First-principles data

When Ca3Ag4Si4 in Immm is calculated with r²SCAN, the C11 is 80.2 GPa, the C12 is 38.0 GPa, the C13 is 54.2 GPa, the C22 is 132 GPa, the C23 is 66.6 GPa and the C33 is 119 GPa. We ran r²SCAN on hexagonal Sc2SeTe in P63/mmc, #194 and found that its C11 is 117 GPa, its C12 is 55.3 GPa, its C13 is 59.0 GPa, its C33 is 133 GPa and its C44 is 67.3 GPa. When cubic BiLa3 in Pm-3m, #221 is calculated with r²SCAN+rVV10, the C11 is 67.6 GPa, the C12 is 37.4 GPa and the C44 is 32.9 GPa. When monoclinic Ca2Cu2Sn in C2/c, #15 is calculated with r²SCAN, the C11 is 91.6 GPa, the C12 is 35.5 GPa, the C13 is 45.2 GPa, the C22 is 86.4 GPa, the C23 is 37.0 GPa and the C33 is 97.4 GPa.